Simulation summary

[r2SCAN+U] orthorhombic Fe2(HPO3)F2 in Pnma: net magnetic moment per formula unit = 0.00 μB